[r2SCAN+U] Ca2MnTiO6 in I4/m: magnetic moment = 0.00 μB per formula unit
[r2SCAN meta-GGA] CaFe2Ti2(PO4)6 in R3: magnetic moment = 8.00 μB per formula unit
[HSE06 hybrid DFT] Cu4TiTe2S2 in Fmm2: magnetic moment = 0.00 μB per formula unit
[r2SCAN meta-GGA] LuRu2P2 in I4/mmm: magnetic moment = 0.00 μB per formula unit
[r2SCAN meta-GGA] KAgCrO3 in Cmcm: magnetic moment = 0.00 μB per formula unit
[r2SCAN+rVV10] RbKSn2 in I4_1/acd: magnetic moment = 0.00 μB per formula unit
[rVV10] FeNbTe2Se2 in P-6m2 (remark: another spin order may be lower): magnetic moment = 1.65 μB per formula unit
[DFT-LDA] Fe3Co4Ge in P4/mmm: magnetic moment = 14.26 μB per formula unit
[r2SCAN meta-GGA] Sr(OCN)2 in Fdd2: magnetic moment = 0.00 μB per formula unit
[HSE06 hybrid DFT] MgAu2SnO4 in C2/c: magnetic moment = 0.00 μB per formula unit
[r2SCAN+D3(BJ)-ATM] VO2(B): magnetic moment = 1.00 μB per formula unit
[r2SCAN+rVV10] Sr2Ti2O5Cl2 in I4/mmm: magnetic moment = 0.00 μB per formula unit
[r2SCAN+U] Rb4NaCe3O8 in R-3m: magnetic moment = 1.00 μB per formula unit
[r2SCAN meta-GGA] ScRh2Tl in Fm-3m: magnetic moment = 0.00 μB per formula unit
[r2SCAN+rVV10] Rh2RuTe6 in P-31m: magnetic moment = 0.00 μB per formula unit
[B3LYP] RbF3 in R-3m: magnetic moment = 0.00 μB per formula unit
[r2SCAN+rVV10] Mg5In3 in Fmmm: magnetic moment = 0.00 μB per formula unit
[r2SCAN+rVV10] CsTl3F4 in Pm: magnetic moment = 0.00 μB per formula unit
[HSEsol] LiBiS2 in Fd-3m: magnetic moment = 0.00 μB per formula unit
[r2SCAN+rVV10] BeAl2SnN4 in Pmn2_1: magnetic moment = 0.00 μB per formula unit
[r2SCAN+U] NaLiNi2F6 in R3: magnetic moment = 0.00 μB per formula unit
[r2SCAN meta-GGA] NaLi2Ca3Mg3SbAs2Te3 in P3m1: magnetic moment = 0.00 μB per formula unit
[r2SCAN meta-GGA] HgHfF6 in I4/m: magnetic moment = 0.00 μB per formula unit
[r2SCAN meta-GGA] Fr2KRuF6 in Fm-3m: magnetic moment = 1.0 μB per formula unit